Simulation summary

| Crystal | Space group | Case | Functional | CIELAB a* | CIE b* | C*ab | Solar absorptance of a flat surface [%] | Visible light transmission (VLT) at 200 nm film thickness [%] | Width of the photon-energy range with indefinite permittivity [eV] |
|---|---|---|---|---|---|---|---|---|---|
| Lu4Sc9Si2S11 | P-1 | wavelength: 555, thickness: 200 | r²SCAN | -3 | -11 | 12 | 44 | 1 | 0.00 |